Calculated properties

| Compound | Symmetry | System | Method | Remark | Result |
|---|---|---|---|---|---|
| Ba2CaPtO6 | Fm-3m | - | HSE06 hybrid DFT | - | max. abs. magnetic moment per Pt atom (within atomic spheres) 0.69 μB; max. abs. magnetic moment per O atom (within atomic spheres) 0.16 μB |
| Y$_2$ScIn | #44 | - | r2SCAN meta-GGA | - | absorptive part of the interband relative permittivity at 0.5 eV 55; absorptive part of the interband relative permittivity at 0.75 eV 41; absorptive part of the interband relative permittivity at 1 eV 30; absorptive part of the interband relative permittivity at 1.25 eV 19; absorptive part of the interband relative permittivity at 1.5 eV 18; absorptive part of the interband relative permittivity at 2 eV 18 |
| Pb$_2$NiNpO$_8$ | #65 | - | r2SCAN+U | - | energy above the hull (EAH) 47 meV/atom; density 8.63 g/cm^3 |
| TaW$_4$Mo | #11 | - | DFT (PBEsol) | - | lowest optical phonon frequency at Γ (imaginary shown as negative) 116.0 1/cm |
| tetragonal double perovskite Sr$_2$GaSbO$_6$ | - | O vacancy (VO), site 4e at 0 0 0.25 | HSE06 hybrid DFT | further charges may be stable | (2+/0) thermodynamic transition level above the valence band edge 2.40 eV; (2+/0) thermodynamic transition level below the conduction band edge 0.84 eV |
| ScNi3CuB | P6/mmm | - | r2SCAN meta-GGA | - | ratio of absorption cross-section to particle volume for a small sphere suspended in water at wavelengths of 400 to 700 nm 19 μm²/μm³; ratio of absorption cross-section to particle volume for a small sphere suspended in water at wavelengths of 700 to 1350 nm 4.1 μm²/μm³ |
| Ga$_3$AsS$_3$ | #31 | - | r2SCAN meta-GGA | - | bulk modulus B 41 GPa |
| Ti$_3$NiS$_6$ | #163 | substitutional Sn impurity at the Ni site (SnNi), 1 in 4 | PBEsol+DMFT | - | largest persistent d-electron local moment in the paramagnet 0.315 μB; largest equal-time local magnetic moment of any d shell 1.501 μB |
| PtSSe on WSe2 | - | - | r2SCAN+rVV10 with HSE06 band edges | this method failed a lab check: barrier for holes | hole barrier from WSe$_2$ into PtSSe 0.727 eV |
| AcFe2I8 | Cm | - | r2SCAN+U+rVV10 | - | theoretical minimum direct band gap 1.05 eV; theoretical band gap with SOC 0.82 eV |
| FeGa | #166 | substitutional Pb impurity at the Fe site (PbFe) (site 1 of 3), 1 in 13 | PBEsol+DMFT | - | largest persistent d-electron local moment in the paramagnet 1.624 μB; largest equal-time local magnetic moment of any d shell 2.227 μB |
| (311)-oriented TaV$_4$W surface | #216 | W termination above 3 V | r2SCAN meta-GGA | - | work function φ 4.18 eV |